At the r2SCAN+rVV10 level, ThSn2N (No. 63) shows a cell volume (16 atoms) of 387.7 Å³.

According to r2SCAN+D3(BJ), lanthanum copper oxyselenide (LaCuOSe) (No. 129) has a cell volume of 142.1 Å³ and a number of formula units Z of 2.

According to r²SCAN, K2Zn3O4 (No. 15) has a cell volume (36 atoms) of 522.0 Å³.

According to rev-vdW-DF2, SbNS2F6 (C2/m) has a cell volume (20 atoms) of 338.4 Å³.